crystal, space group, theory, result
SrCaB2O5, Pbca, r2SCAN meta-GGA, Ca quadrupolar coupling constant CQ (absolute value) 1.31 MHz; highest pure quadrupole resonance frequency of calcium 0.272 MHz
Ba4InSb3O12, I41/amd, r2SCAN+rVV10, mean atomic volume 14.7 Å³ per atom
CaMnTi8(PO4)12, R-3, r2SCAN+U, Vzz(Ca) -4.89 ×10²¹ V/m²; asymmetry parameter of the electric field gradient at Ca 0.00; Ca quadrupolar coupling constant CQ (absolute value) 4.82 MHz; highest pure quadrupole resonance frequency of calcium 1.03 MHz; Vzz(Mn) -4.76 ×10²¹ V/m²; asymmetry parameter of the electric field gradient at Mn 0.00
Rh(111) on TaN(10−11) (ε-TaN structure), -, r2SCAN+rVV10, equilibrium interfacial distance d0 1.68 Å